Computed values

RuIn3 (#136); DFT-PBEsol; wavenumber of the lowest-lying optical phonon at the Brillouin zone centre (negative if imaginary): 47.87 1/cm
Im-3m Ta(110) on R-3c Al2O3(0001), fit 3; r2SCAN+rVV10; closest atomic contact across the interface: 2.35 Å; interfacial dipole: 1.58 eV